Crystal; Symmetry; System; Theory; Remark; Result; measured
rhombohedral Ca10Al6Ge9; No. 166; -; r2SCAN; -; bulk modulus B0 53 GPa; -
trigonal Ba3Y2TcO9; No. 164; -; r2SCAN; -; "mean net atomic charge of Ba from Bader analysis 1.59 e; mean net atomic charge of Y from Bader analysis 2.17 e; mean net atomic charge of Tc from Bader analysis 2.57 e; mean net atomic charge of O from Bader analysis -1.30 e"; -
trigonal RbCaSbBr6; No. 163; -; PBEsol; -; E_f -1.52 eV atom⁻¹; -
monoclinic Nd(SO4)(OH); No. 14; Ca_Nd; HSE06; "further charges may be stable; 4f levels left out"; "(0/-) charge transition level above the VBM 0.98 eV; (0/-) charge transition level below the CBM 6.40 eV"; -
triclinic Cr3(P2O7)2; No. 2; -; r²SCAN+U; -; "density-of-states mass of conduction electrons 6.2 mₑ; NC (300 K) 3.9e+20 per cm³; spacing of the two lowest conduction bands in the spin channel of the CBM 0.01 eV; density of states effective mass of holes 16 mₑ; effective DOS Nv (T = 300 K) 1.6e+21 per cm³; energy separation to the next valence band of the same spin 0.53 eV"; -
stannite Cu2HgSiTe4; No. 121; Al_Si, in the growth limit that most favours this defect; r²SCAN+rVV10 with HSE06 band edges; -; defect formation enthalpy with the Fermi energy at midgap 0.11 eV; -
ScRu2OsAlSi3; P-1; -; r2SCAN; -; E_f -0.69 eV atom⁻¹; -
tetragonal Ag5Al; No. 123; -; PBEsol; -; lowest optical phonon frequency at Γ (imaginary shown as negative) 58.03 1/cm; -
C22H32N2O11; P1; -; HSE06; -; calculated electronic band gap 5.52 eV; -
triclinic C17H12O4; No. 2; -; r²SCAN+rVV10 shifted to the HSE06 gap; -; "lowest photon energy with direct absorption coefficient α_dir ≥ 1 μm⁻¹ 3.54 eV; calculated blueshift of the absorption onset from the bandgap 0.07 eV; lowest photon energy with direct absorption coefficient α_dir ≥ 10 μm⁻¹ 3.57 eV; direct contribution to the absorption coefficient at 589 nm 0.00 per μm; theoretical maximum power conversion efficiency of a 0.5 μm thick solar cell from direct absorption 1.1 %"; -
Fe on InP(001); -; -; r²SCAN with HSE06 band edges; "this method failed a lab check: a barrier's change between two contacts on one III–V crystal; this method failed a lab check: a barrier's change between two nitrides or other such compounds on Si or Ge"; "n-type Schottky barrier height 0.30 eV; p-type Schottky barrier height 1.04 eV"; Fe on InP: Schottky barrier for electrons = 0.55 eV ((110) face, 300 K, n-type, chemically etched surface, I-V)
Gd3Ni2Rh2Si4; Immm; -; r2SCAN; -; "Gd 5d contribution to N(EF) in states per eV per Gd atom 0.62; Gd 4f contribution to N(EF) in states per eV per Gd atom 0.026; Ni 3d contribution to N(EF) in states per eV per Ni atom 0.43; Rh 4d contribution to N(EF) in states per eV per Rh atom 0.23; Si 3p contribution to N(EF) in states per eV per Si atom 0.30"; -